Simulation summary

[MACE-MPA-0 (machine-learned potential)] C₆HfMoSi₄ (space group Pmm2, orthorhombic): cell volume V = 139.6 Å³, number of formula units Z = 1
[PBEsol] AlSnSeS (space group Ima2): unit cell volume = 386.8 Å³, number of formula units Z = 4